Simulation summary

GdNiGe (Pnma) was studied in DFT-r2SCAN, where its unit cell volume equals 216.0 Å³ and its number of atoms in the cell equals 12.